DFT results

Calculations on Co7Rh [Fm-3m] with r²SCAN yield a total magnetic moment per formula unit of 14.19 μB.

Calculations on ZrBC [Cmcm] with r²SCAN yield a total magnetic moment per formula unit of 0.00 μB.

With PBE+U, we obtain for Fe2SnAgF9 [C2/c] a total magnetic moment per formula unit of 0.00 μB.

Calculations on BaAgLiF6 [I-4] with r2SCAN+rVV10 yield a total magnetic moment per formula unit of 0.00 μB.

Calculations on AgTi2N [P4/nmm] with r²SCAN (remark: the magnetic order is undecided) yield a total magnetic moment per formula unit of 0.49 μB.

Calculations on Eu2PI [R-3m] with r²SCAN yield a total magnetic moment per formula unit of 14.0 μB.

With r2SCAN+D4, we obtain for B2 CoHf a total magnetic moment per formula unit of 0.97 μB.

With r2SCAN+rVV10, we obtain for Rh2O3(III)-type indium(III) oxide a total magnetic moment per formula unit of 0.00 μB.

With r²SCAN, we obtain for ScYF6 [Pmn2_1] a total magnetic moment per formula unit of 0.00 μB.

With r²SCAN, we obtain for Sr3O5 [Imm2] a total magnetic moment per formula unit of 0.00 μB.

With HSE06, we obtain for In2ZnCu2S5 [Cm] a total magnetic moment per formula unit of 0.00 μB.

Calculations on Rh3LaBa7 [Cm] with vdW-DF-cx yield a total magnetic moment per formula unit of 0.00 μB.

Calculations on KV(CO3)(PO4) [P21] with r2SCAN+U yield a total magnetic moment per formula unit of 1.00 μB.

Calculations on NaB3C [Pnma] with r²SCAN yield a total magnetic moment per formula unit of 0.00 μB.

With HSE06, we obtain for MnAg2SiS3Se [Cm] (remark: another spin order may be lower) a total magnetic moment per formula unit of 5.00 μB.

With r²SCAN, we obtain for NbCu3O4 [I-42m] a total magnetic moment per formula unit of 0.00 μB.